| Formula | Space group | Method | Remark | Net moment [μB/atom] |
|---|---|---|---|---|
| Li2NiFeO4 | P2/m | r2SCAN+U | the magnetic order is undecided | 0.75 |
| CeAgPb | P63mc | DFT (r2SCAN) | - | 0.00 |
| Ag3Zr2F14 | P-1 | DFT (r2SCAN) | - | 0.00 |
| Li3Sc3TcO8 | R-3m | DFT (r2SCAN) | - | 0.00 |